Calculated properties

r²SCAN+rVV10 gives monoclinic InSbS [Cm, monoclinic] a vibrational free energy (50 K) of 27 meV/atom, a vibrational free energy (100 K) of 21 meV/atom, a vibrational free energy (298 K) of -39 meV/atom, a vibrational free energy (600 K) of -190 meV/atom and a vibrational free energy (1000 K) of -451 meV/atom.
r²SCAN+rVV10 gives rhombohedral InZnAsSe [R3m, rhombohedral] a vibrational free energy (50 K) of 26 meV/atom, a vibrational free energy (100 K) of 21 meV/atom, a vibrational free energy (298 K) of -37 meV/atom, a vibrational free energy (600 K) of -186 meV/atom and a vibrational free energy (1000 K) of -443 meV/atom.
r2SCAN meta-GGA predicts that hexagonal Ti4GaN3 [P63/mmc, hexagonal] has a vibrational free energy (50 K) of 69 meV/atom, a vibrational free energy (100 K) of 68 meV/atom, a vibrational free energy (200 K) of 61 meV/atom, a vibrational free energy (298 K) of 46 meV/atom, a vibrational free energy (600 K) of -33 meV/atom and a vibrational free energy (1000 K) of -193 meV/atom.
r²SCAN+rVV10 predicts that 2H-MoSe2 has a vibrational free energy (50 K) of 38 meV/atom, a vibrational free energy (100 K) of 35 meV/atom, a vibrational free energy (200 K) of 20 meV/atom, a vibrational free energy (298 K) of -5 meV/atom, a vibrational free energy (600 K) of -125 meV/atom and a vibrational free energy (1000 K) of -341 meV/atom.